Simulation summary

1. KBa2LaF8 [I-4m2, tetragonal]: r2SCAN density-of-states mass of conduction electrons 25 m₀, effective conduction band density of states (300 K) 3.2e+21 per cm³, ΔE to next CB 0.00 eV, hole mass 15 m₀, density of states effective mass of holes 17 m₀, effective density of states for holes at T = 300 K 1.7e+21 per cm³
2. CaLa2PtO6 [P21/c, monoclinic]: r2SCAN energy above the hull (EAH) 0.0 meV atom⁻¹, energy of cohesion 6.04 eV atom⁻¹, mass density 7.33 g/cm³, formation enthalpy with spin-orbit coupling -2.787 eV atom⁻¹
3. BaAu2F8 [I-4, tetragonal], electrons in the conduction band: HSE06 + spin-orbit coupling (remark: The electrons are so heavy that they may hop rather than move in bands, which the calculation assumes) thermopower S with 1e+18 carriers/cm³ at 900 K -827 μV/K, thermopower S with 1e+19 carriers/cm³ at 900 K -628 μV/K, thermopower S with 1e+20 carriers/cm³ at 900 K -430 μV/K, thermopower S with 1e+21 carriers/cm³ at 900 K -229 μV/K
4. KCu3Se2 [P-3m1, trigonal]: evGW@r2SCAN calculated direct band gap 2.188 eV
5. Tm2CdGe2 [P4/mbm]: HSE06 undoped thermopower S at 300 K with relaxation time inversely proportional to the DOS -3 μV/K, undoped thermopower S at 600 K with relaxation time inversely proportional to the DOS -2 μV/K, undoped thermopower S at 900 K with relaxation time inversely proportional to the DOS 1 μV/K
6. FeInF6 [R-3, rhombohedral]: r2SCAN+U net spin moment 0.00 Bohr magnetons per atom
7. SrAlSiN3 [P21, monoclinic]: r2SCAN Bader partial charge averaged over Sr sites 1.50 e, Bader partial charge averaged over Al sites 2.49 e, Bader partial charge averaged over Si sites 3.15 e, Bader partial charge averaged over N sites -2.38 e
8. La3TiO6 [Cmc21, orthorhombic]: r2SCAN+U Ti local moment 0.62 μB
9. YAuZn4 [Cmcm, orthorhombic]: r2SCAN interband part of Im ε(ω) at a photon energy of 0.5 eV 91, interband part of Im ε(ω) at a photon energy of 0.75 eV 64, interband part of Im ε(ω) at a photon energy of 1 eV 45, interband part of Im ε(ω) at a photon energy of 1.25 eV 38, interband part of Im ε(ω) at a photon energy of 1.5 eV 30, interband part of Im ε(ω) at a photon energy of 2 eV 14
10. Ba2PbB6O12 [R-3, rhombohedral], neutral v(B), 42-atom cell: r2SCAN calculated E_LUMO − E_HOMO 0.553 eV
11. Sr3PbS4 [P4/mmm, tetragonal], on the lattice of Sr3CaS4: PET-OMat-S+D3(BJ) (machine-learned potential) bulk modulus 61 GPa
12. HfPtGa [P-62m, hexagonal]: r2SCAN electric field gradient Vzz at Hf -9.39 ×10²¹ V/m², magnitude of CQ(Hf) 765 MHz, highest ν_NQR(Hf) 159 MHz, electric field gradient Vzz at Ga 2.68 ×10²¹ V/m², η of the EFG at Ga 0.87
13. Fr2Te [Fm-3m], (111) surface: r2SCAN+rVV10 E_vac − E_VBM 3.06 eV
14. HfTa3Mn4 [P4/mmm, tetragonal]: r2SCAN interband part of Im ε(ω) at a photon energy of 3 eV 29, interband part of Im ε(ω) at a photon energy of 5 eV 14
15. V2Rh3Cu [Cmmm, orthorhombic]: r2SCAN calculated band gap Eg 0.00 eV
16. Y2Hf3Zn2 [R3m, rhombohedral]: r2SCAN formation enthalpy -0.13 eV atom⁻¹
17. UAl3 [Pm-3m]: r2SCAN0 lattice parameter a 4.288 Å [measured: a = 4.287 Å (cubic)]
18. ThZr2(11-22) [P6/mmm, hexagonal]: r2SCAN work function φ 3.37 eV
19. AmPdH3 [Pm-3m, cubic]: r2SCAN average volume per atom 10.8 Å³ per atom
20. Rb2NpI5Cl [I4mm, tetragonal]: r2SCAN+U energy above the hull (EAH) 41 meV atom⁻¹, mass density 4.42 g/cm³
21. BiSc3S6 [P21/m, monoclinic], S 2p core-level photoemission, reference: 2H-TaS2, in space group 194: r2SCAN BE relative to the VBM 160.24 eV, XPS chemical shift -0.57 eV, initial-state shift -0.94 eV, final-state relaxation component of ΔBE 0.37 eV
22. Ba8RhPtAu2(010) [P2/m, monoclinic], top layer Ba2Pt, then Ba2Au and, on the other side, top layer Ba2Au, then Ba2Rh: r2SCAN average surface energy of the two slab faces 0.49 J m-2, mean surface stress (fxx + fyy)/2 (tension positive) 0.2 N/m
23. hexagonal WSe2(0001) grown on trigonal AgScSe2(10-10): r2SCAN+rVV10 work of interfacial separation 0.253 J m-2, closest atomic contact across the interface 3.40 Å, dipole potential step across the interface -0.0453 eV
24. crystalline Mo3WN4 on amorphous ZrO2 with 7 O/nm² between them: r2SCAN with HSE06 band edges (remark: a learned potential made the glass; doubtful) ΦBp 2.824 eV